Compound & Space group & System & Theory & Remark & Result \\
\hline
Rb2NaAl6F21 & C2, No. 5 & native Al interstitial & r²SCAN with HSE06 band edges & By its imaginary polar vibration the perfect crystal would distort at 0 K, and these numbers are for the undistorted form & unpaired electrons (charge +3) 0.00; unpaired electrons (charge +1) 0.00; unpaired electrons (charge 0) 1; unpaired electrons (charge -1) 2 \\
AgBi4F13 & I-4 & interstitial Bi & r²SCAN with HSE06 band edges & further charges may be stable & unpaired electrons (charge +3) 0.00; unpaired electrons (charge +2) 1; unpaired electrons (charge +1) 0.00; unpaired electrons (charge -3) 0.00 \\
YP5O14 & C2/c, No. 15 & S at the O position, 8f (0.08, 0.07, 0.09) & r²SCAN with HSE06 band edges & further charges may be stable & unpaired electrons (charge +2) 0.00; unpaired electrons (charge +1) 1; unpaired electrons (charge 0) 0.00 \\